Calculations on chalcopyrite MgGeAs2 with GW (G0W0 from r²SCAN) yield a computed lowest direct bandgap of 1.70 eV, a QP renormalization factor Z_VBM of 0.76, a Z_CBM of 0.78, a computed E_gap with SO coupling of 1.65 eV and a computed Eg^dir (with SOC) of 1.65 eV.
Calculations on a neutral Ti vacancy (VTi) (7-fold site) in CoIr2Ti4 (R-3m) (28-atom supercell, elemental reference states) with PET-OMat-S (machine-learned potential) yield a ΔEf of 2.37 eV.
Calculations on the vacancy–Zn complex (VAs–ZnGa) in CuAu-type GaInAs2 (compositionally ordered alloy) with DFT-r2SCAN yield a (2+/0) thermodynamic transition level above the valence band edge of -0.22 eV.
Calculations on Mo4Sc3 (I4/mmm) with DFT-r2SCAN yield a reflectivity for light of wavelength 450 nm of 53 %, a reflectivity for light of wavelength 550 nm of 54 %, a reflectivity for light of wavelength 633 nm of 54 % and a reflectivity for light of wavelength 650 nm of 54 %.
Calculations on MnHgNa2Cl6 (P2_1/c) with r²SCAN+U yield an enthalpy of formation of -1.53 eV per atom.
Calculations on CuYLaSi3 (Fmmm) with DFT-r2SCAN yield an EFG tensor eigenvalue Vzz for La of -2.76 ×10²¹ V/m², an EFG asymmetry parameter η at the La site of 0.27, a magnitude of e²qQ/h at the La site of 13.7 MHz, a highest nuclear quadrupole resonance frequency of lanthanum of 2.92 MHz, an EFG tensor eigenvalue Vzz for Y of -3.18 ×10²¹ V/m² and an EFG asymmetry parameter η at the Y site of 0.02.
Calculations on NpTl3K2S6 (C2/m) with DFT-HSE06 yield a computed lowest direct bandgap of 1.73 eV, a computed E_gap with SO coupling of 1.31 eV and a computed Eg^dir (with SOC) of 1.37 eV.
With DFT-PBEsol, we obtain for Ti3ScN4 (Pm-3m) an incompressibility of 277 GPa.
Calculations on the junction between In0.25Al0.1875Ga0.5625As and Al0.5Ga0.5As0.75P0.25, strained to GaAs (001) with HSE06+SOC yield a ΔEc (Al0.5Ga0.5As0.75P0.25 relative to In0.25Al0.1875Ga0.5625As) of 0.270 eV, a ΔEv (In0.25Al0.1875Ga0.5625As relative to Al0.5Ga0.5As0.75P0.25) of 0.365 eV, a computed band gap Eg of In0.25Al0.1875Ga0.5625As of 1.26 eV and a computed band gap Eg of Al0.5Ga0.5As0.75P0.25 of 1.90 eV.
With r²SCAN with HSE06 band edges, we obtain for a Bi vacancy (VBi) in antiperovskite BiCa3N (Pm-3m) (under the most favorable growth conditions for the defect) (remark: further charges may be stable) a defect formation energy of the +2 charge state for EF at the valence band edge of -0.24 eV, a defect formation energy of the +1 charge state for EF at the valence band edge of -0.11 eV and a defect formation energy of the 0 charge state for EF at the valence band edge of 0.93 eV.
Calculations on AgBaSb (I4_1md) with r²SCAN+rVV10 yield an EFG tensor eigenvalue Vzz for Ba of -4.91 ×10²¹ V/m², an EFG asymmetry parameter η at the Ba site of 0.66, a magnitude of e²qQ/h at the Ba site of 28.0 MHz, a highest nuclear quadrupole resonance frequency of barium of 15.0 MHz, an EFG tensor eigenvalue Vzz for Ag of 19.4 ×10²¹ V/m² and an EFG asymmetry parameter η at the Ag site of 0.01.
With SevenNet-0 (machine-learned potential), we obtain for CsKTa2O6 (Fm-3m) an enthalpy of formation of -2.55 eV per atom.
Calculations on a F-43m ZnTe(110)/P-4m2 InGaSb2(100) [zincblende (110)] stack, lattice match 3 with r²SCAN+rVV10 with HSE06 band edges (remark: this method missed its lab check) yield a ΔEv (ZnTe relative to InGaSb2) of -0.78 eV and a ΔEc (ZnTe relative to InGaSb2) of 1.14 eV.
Calculations on Ba2HOI (C2/m) with r²SCAN+rVV10 yield a m*h,b of 1.9 mₑ and an effective hole mass parallel to a of 2.2 mₑ.
With r²SCAN+rVV10, we obtain for Bi2AuBa2 (C2/m) an incompressibility of 35 GPa.
With r²SCAN shifted to the HSE06 gap, we obtain for Bi2SrLi4 (R-3m) a computed optical absorption onset relative to Eg of 0.52 eV, a direct absorption onset at α = 10 μm⁻¹ of 2.23 eV, a linear absorption coefficient (direct transitions, 589 nm) of 6.1 per μm and a photovoltaic efficiency limit of a 0.5 μm film from direct optical transitions of 19.7 %.
With DFT-r2SCAN, we obtain for MoMg3N4 (C2/m) an incompressibility of 113 GPa.
With DFT-r2SCAN, we obtain for IrRh4Mg (C2/m) a L* value of 89, a CIELAB a* (+ red, − green) of 1, a b* (CIELAB color) of 2 and a chroma in the CIE L*a*b* colour space of 2.
With MACE-MPA-0 (machine-learned potential), we obtain for FeIrLuB2 (I-4m2) an incompressibility of 69 GPa.
With DFT-r2SCAN, we obtain for Bi2Ni4Hf3Sb2 (I-42m) an electron DOS mass mde of 1.8 mₑ, an effective density of states in the conduction band at 300 K of 6.3e+19 per cm³, an energy difference between the first and second conduction bands of 0.00 eV, an effective hole mass of 0.89 mₑ, a valence-band density-of-states effective mass of 2.1 mₑ and a valence-band effective DOS at 300 K of 7.4e+19 per cm³.
Calculations on UY3K4S8 (R-3m) with r²SCAN+rVV10 shifted to the HSE06 gap yield a computed optical absorption onset relative to Eg of 0.02 eV, a direct absorption onset at α = 10 μm⁻¹ of 4.27 eV, a linear absorption coefficient (direct transitions, 589 nm) of 4.0 per μm and a photovoltaic efficiency limit of a 0.5 μm film from direct optical transitions of 29.9 %.
With DFT-HSE06, we obtain for Rh3MnS4 (P-43m) a computed VBM–CBM gap of 0.00 eV.
Calculations on Ba2PtH4 (I4/mmm) with PET-OMat-S (machine-learned potential) yield a modulus of rigidity (Hill average) of 11.04 GPa, a Hill-averaged Young's modulus of 29.94 GPa, a C11 of 65.15 GPa, a C12 of 19.31 GPa, a C13 of 23.37 GPa and a C33 of 49.80 GPa.
Calculations on Sc2PBi (P6_3/mmc) (+0.5% equibiaxial strain in (11-20)) with DFT-PBEsol yield a lowest zone-center optical phonon frequency (negative if imaginary) of 49.57 cm⁻¹.
With DFT-r2SCAN, we obtain for Zn5Ba (Pnma) a Ba 5p electron count per atom (filled states) of 6.0, a barium 5p band centre (filled states only, Fermi level at zero) of -13.79 eV, a Zn 3d electron count per atom (filled states) of 10 and a zinc 3d band centre (filled states only, Fermi level at zero) of -7.45 eV.
With r²SCAN+SOC, we obtain for PtCoY2 (Amm2) a cobalt orbital moment m_orb for S ∥ c of 0.082 Bohr magnetons.
Calculations on CrY2SrN4 (Cmcm) with DFT-r2SCAN yield an average QTAIM atomic volume of Sr of 17.8 Å3, an average QTAIM atomic volume of Y of 13.1 Å3, an average QTAIM atomic volume of Cr of 8.8 Å3 and an average QTAIM atomic volume of N of 16.4 Å3.
Calculations on Ti3GeTe8 (P2) with DFT-PBEsol yield an enthalpy of formation of -0.44 eV per atom.
Calculations on CsBi2F7 (Cmmm) (+1.5% uniaxial strain along [001]) with DFT-r2SCAN yield a computed VBM–CBM gap of 4.11 eV.
Calculations on Ga5AuTe8 (P-42m) (temperature: 600, bands: hse06, carriers: holes, doping: 19) with phonons at Γ and the response to a field (r²SCAN+rVV10) yield a low-frequency dielectric constant used as input to AMSET of 14.0 and an effective polar optical phonon energy of 20 meV.
With DFT-r2SCAN, we obtain for RhPt2MgO6 (Cmmm) a σ_abs/V for a small spherical nanoparticle in water at λ = 400–700 nm of 9.7 μm²/μm³ and a σ_abs/V for a small spherical nanoparticle in water at λ = 700–1350 nm of 7.5 μm²/μm³.
Calculations on the (321) surface of VTc4Si3 (I4/mcm) with DFT-r2SCAN yield a WF of 4.74 eV.